DFT results

compound; space group; theory; result
CaPd2SiP; I4mm; GGA-PBEsol; "unit cell volume 165.7 Å³; number of formula units Z 2; volume per atom 16.57 Å³"
Tl2SnF6; P-3m1; WC; "unit cell volume 149.8 Å³; number of atoms in the cell 9"
tetragonal RuTa4P; #124; GGA-PBEsol; "unit cell volume 193.3 Å³; number of formula units Z 2"
Ge3SiC2; P3m1; rev-vdW-DF2; "unit cell volume 92.80 Å³; number of atoms in the cell 6"